DSH predicts that the neutral Mg self-interstitial in MgCd2SnO4 (Amm2, #38) (32-atom cell) has a calculated HOMO-LUMO gap of 0.000 eV, a net μ_spin per cell of 0.000 μ_B and a maximum local spin moment of 0.000 μ_B. DFT-r2SCAN predicts that Zr2TiO6 (Pbcn, #60) has a volume of 10.9 Å³ per atom. DFT-r2SCAN predicts that CaMnCoSi2 (I-4m2, #119) has a bulk modulus K of 88 GPa. r2SCAN+rVV10 gives the (100) ordered Mg0.25Hg0.75Te surface (Pmn21, #31) (MgHgTe2-terminated, with Hg2Te2 beneath and, on the other side, Hg2Te2-terminated, with MgHgTe2 beneath) a mean surface excess energy per unit area of 0.27 J m⁻² and an isotropic part of the mean tensile surface stress of 0.3 N/m. r2SCAN with HSE06 band edges gives Zr on Sr's site in SrZr(PO4)2 (P-1) (remark: further charges may be stable) a (+2/+1) thermodynamic transition level above the valence band edge of 4.19 eV, a (+2/+1) thermodynamic transition level below the conduction band edge of 1.91 eV and a (+1/0) thermodynamic transition level above the valence band edge of 5.36 eV. DFT-HSE06 gives KTb(CO3)2 (C2/c, #15) (remark: 4f levels left out) a calculated direct band gap of 6.20 eV. r2SCAN+U predicts that CdNpO4 (Cmmm) has an energy above the hull (EAH) of 0.0 meV per atom and a D_calc of 8.15 g cm⁻³. derived from DFT (r2SCAN) predicts that wurtzite cadmium telluride (P63mc, #186) has a starting DFT (r2SCAN) gap for G0W0 of 1.27 eV. r2SCAN+rVV10 gives R-3c Zr3O(10-11) on Pnma LaScO3(100) (remark: this method failed a lab check: work of separation) a separation work of 1.93 J m⁻². DFT-HSE06 predicts that a complex of Sc replacing Hf and W replacing Hf in ordered Hf0.5Zr0.5O2 (Pc, #7) (an ordered alloy) (remark: shallow levels aren't counted) has a most positive stable charge state of 2 e. DFT-r2SCAN gives YCu6Ga6 (Immm, #71) an Y 4d electron count per atom (filled states) of 2.5, an EF-referenced center of mass of the occupied Y 4d partial DOS of -2.72 eV, a Cu 3d electron count per atom (filled states) of 9.7, an EF-referenced center of mass of the occupied Cu 3d partial DOS of -3.58 eV, a Ga 4s electron count per atom (filled states) of 1.2 and an EF-referenced center of mass of the occupied Ga 4s partial DOS of -6.73 eV. r2SCAN+U predicts that RbCe2Br6 (C2/c, #15) has a dNN(Ce–Br) of 2.98 Å and a dNN(Rb–Br) of 3.46 Å. DFT-r2SCAN predicts that FeNiP6 (C2/m, #12) has a DOS at the Fermi level of 0.039 per eV per atom. DFT-HSE06 predicts that TlV2Br6 (C2/m, #12) has a calculated direct band gap of 1.04 eV. DFT-HSE06 predicts that SnGeSe3 (P21/c, #14) has a calculated band gap of 1.46 eV. DFT-HSE06 gives AgAu4I5 (C2221, #20) (remark: relaxed again to a b axis 9% longer than its try's) a frequency of the most intense IR-active phonon with the HSE06 hybrid functional of 204 cm⁻¹, a HSE06 integrated intensity of the strongest infrared band of 31 km/mol per formula unit, a volume-normalised total infrared band strength at the HSE06 level of 0.35 km/mol per Å³, a strongest IR line intensity normalized to the sum of all IR intensities, calculated with HSE06 of 22 % and a HSE06 maximum zone-center phonon frequency without the non-analytical term correction of 205 cm⁻¹. WC predicts that LaCdSi (I41md) has a density of states within about 0.4 eV of the Fermi energy of 0.634 states/eV per atom. r2SCAN+rVV10 predicts that a tetragonal Ni3P(110)/NaCl-type KH(100) junction (remark: this method failed a lab check: work of separation) has a separation work of 1.07 J m⁻². DFT-HSE06 predicts that MgTaRuAu (F-43m, #216) has a volume of 16.2 Å³ per atom. DFT-r2SCAN predicts that CaMg3Si4O12 (C2, #5) has a net magnetization of 0.00 μ_B/atom. r2SCAN+D3(BJ) gives a sheet of V2Te3 (C2/m) (1 layer) a work function of 4.69 eV. DFT-r2SCAN gives Pd8BAs2 (C2/m, #12) a volume of 14.4 Å³ per atom. DFT-r2SCAN gives Zr2Ni3As3 (Pnma, #62) a bulk modulus K of 160 GPa. DFT-r2SCAN gives CaIn2S4 (calcium indium sulfide) (Imma, #74) an effective mass of electrons along the crystallographic a axis of 0.14 m_e, an electron effective mass along c of 0.17 m_e and an electron effective mass me* along the b direction of 0.19 m_e. DFT-HSE06 predicts that wurtzite-derived Zn2PN3 has a calculated direct band gap of 4.97 eV. DFT-r2SCAN predicts that amorphous La51Si49 oxide (remark: a learned potential made the glass) has an energy of formation of -3.369 eV/atom. DFT-r2SCAN gives CaGeO3 (calcium metagermanate) (I41/a, #88) a Ge 4s electron count per atom (filled states) of 0.6, an occupied Ge 4s band centre relative to the VBM of -7.12 eV, a Ge 4p electron count per atom (filled states) of 1.0, an occupied Ge 4p band centre relative to the VBM of -3.98 eV, an O 2p electron count per atom (filled states) of 5.1 and an occupied O 2p band centre relative to the VBM of -2.05 eV. r2SCAN+rVV10 gives C17H15NO3 (P-1, #2) a calculated band gap of 2.44 eV. DFT-r2SCAN gives AgAu4Zn2Si (R-3m, #166) a mean Bader charge on silver atoms of 0.08 e, a mean Bader charge on gold atoms of -0.52 e, a mean Bader charge on zinc atoms of 0.57 e and a mean Bader charge on silicon atoms of 0.88 e. DFT-r2SCAN gives SrCu2S2 (I4/mmm) an elastic constant C11 of 152 GPa, an elastic constant C12 of 27.2 GPa, an elastic constant C13 of 50.1 GPa, an elastic constant C33 of 135 GPa, an elastic constant C44 of 17.5 GPa and an elastic constant C66 of 22.0 GPa. DFT-PBEsol predicts that the (40-1) Th2Cr2C3 surface (C2/m, #12) (no spin) has a work function of 3.31 eV. DFT-r2SCAN predicts that alpha-PbO2-type germania has a vibrational Helmholtz energy A_vib at 50 K of 85 meV per atom, a vibrational Helmholtz energy A_vib at 100 K of 84 meV per atom, a vibrational Helmholtz energy A_vib at 200 K of 80 meV per atom, a vibrational Helmholtz energy A_vib at 298 K of 69 meV per atom, a vibrational Helmholtz energy A_vib at 600 K of 5 meV per atom and a vibrational Helmholtz energy A_vib at 1000 K of -133 meV per atom.